At the r²SCAN level, Pd2Sn with 8/16 of the Pd sublattice occupied by Pt and 3/8 of the Sn sublattice by Zn shows a relative formation volume of -9.39 %, an enthalpy of formation of -0.5177 eV/atom and an E_hull (compound itself excluded from the hull) of 0.0312 eV/atom.